When RuPtAl2 (space group P4/mmm) is calculated with r2SCAN, the (V_xx − V_yy)/V_zz at the Ru site is 0.00, the principal component of the electric field gradient at the aluminum site is 0.99 ×10²¹ V/m² and the (V_xx − V_yy)/V_zz at the Al site is 0.66.